V4CN [C2/m] by GGA-PBEsol => unit cell volume (12 atoms) 125.0 Å³, volume per atom 10.42 Å³
Mg1 Si23 [Pm-3n] by r²SCAN => unit cell volume (Z = 2) 1059 Å³
Cu2 Mg1 S2 Se2 Si1 [C2] by optB88-vdW => unit cell volume 339.7 Å³, number of formula units Z 2, volume per atom 21.23 Å³
Ce4GaSbS9 [Aea2] by r²SCAN => unit cell volume (120 atoms) 2903 Å³
I2 S2 V1 [P-1] by r²SCAN+rVV10 => unit cell volume 276.1 Å³, number of atoms in the cell 10, volume per atom 27.61 Å³
PtNi2Si3 [R3m] by SevenNet-l3i5 (machine-learned potential) => unit cell volume (hexagonal axes) 250.0 Å³, number of atoms in the cell 18
Ge2 Ho1 Ni2 [I4/mmm] by r²SCAN+rVV10 => unit cell volume (Z = 2) 155.4 Å³
As1 Be2 P1 Sr1 [I4mm] by r²SCAN => unit cell volume 177.2 Å³, number of formula units Z 2
B5 Ga1 N3 Sb3 [Cm] by GGA-PBEsol => unit cell volume (Z = 2) 354.3 Å³, volume per atom 14.76 Å³
Cr4GaTlC2 [P-6m2] by GGA-PBEsol => unit cell volume 93.79 Å³, number of formula units Z 1, volume per atom 11.72 Å³
Al1 Ga1 P1 Sb1 [Pmm2] by rev-vdW-DF2 => unit cell volume (4 atoms) 100.8 Å³
MoAs2 [Cmc21] by GGA-PBEsol => unit cell volume (Z = 4) 200.3 Å³, volume per atom 16.69 Å³
K1 Mn2 P1 S1 [I4mm] by r²SCAN => unit cell volume 218.8 Å³, number of atoms in the cell 10
Au4 W1 [I4/m] by GGA-PBEsol => unit cell volume 166.0 Å³, number of formula units Z 2
As1 Cs3 Nb2 Se11 [Cc] by vdW-DF3-opt2 => unit cell volume 2085 Å³, number of atoms in the cell 68
strontium phosphide [P-3m1] by r²SCAN => unit cell volume (Z = 1) 157.9 Å³